YInSe3 (space group R3m, rhombohedral) by PET-MAD-S 1.6+D3(BJ) (machine-learned potential) → unit-cell volume (hexagonal axes) 430.7 Å³, number of atoms in the cell 15, volume per atom 28.71 Å³
Cd3InAlO6 (space group R3m, rhombohedral) by SevenNet-0 (machine-learned potential) → unit-cell volume (hexagonal axes, 33 atoms) 480.8 Å³
ZrPtSi2 (space group Pmn21, orthorhombic) by MACE-MPA-0 (machine-learned potential) → unit-cell volume (8 atoms) 125.7 Å³, volume per atom 15.72 Å³
Hf2Zr6SiCN4 (space group C2, monoclinic) by r2SCAN → unit-cell volume 423.3 Å³, number of atoms in the cell 28